Calculated properties

PET-OMat-S (machine-learned potential) run on LaPdGa in P-62m, hexagonal finished: cell volume (9 atoms) = 199.4 Å³
r2SCAN run on UN in R-3m, rhombohedral finished: cell volume (hexagonal axes) = 88.80 Å³, number of formula units Z = 3
r2SCAN run on LaPt4In in F-43m, cubic finished: cell volume = 456.2 Å³, number of atoms in the cell = 24
revPBE run on Ru2Ge3 in P-4c2, tetragonal finished: cell volume = 316.2 Å³, number of atoms in the cell = 20, volume per atom = 15.81 Å³
r2SCAN+rVV10 run on CdSnO2(OH)2 in C2/m, monoclinic finished: cell volume = 177.3 Å³, number of formula units Z = 2
HSE06 run on Rb4NaH5 in R-3m, rhombohedral finished: cell volume (hexagonal axes) = 731.6 Å³, number of formula units Z = 3, volume per atom = 24.39 Å³
PBEsol run on Mg3Sb2 in P-3m1 finished: cell volume = 129.1 Å³, number of atoms in the cell = 5
r2SCAN run on TiNbPd2 in P4/mmm, tetragonal finished: cell volume = 62.74 Å³, number of atoms in the cell = 4, volume per atom = 15.68 Å³
PET-OMAD-S (machine-learned potential) run on TaNbSi in P3m1, trigonal finished: cell volume = 51.79 Å³, number of formula units Z = 1
r2SCAN+rVV10 run on GdW17S36 in P-6m2, hexagonal finished: cell volume (Z = 1) = 995.8 Å³
PBE run on Y3VB7 in Cmcm finished: cell volume = 515.7 Å³, number of atoms in the cell = 44
r2SCAN+rVV10 run on Sr8P2N3 in C2/m, monoclinic finished: cell volume = 732.2 Å³, number of formula units Z = 2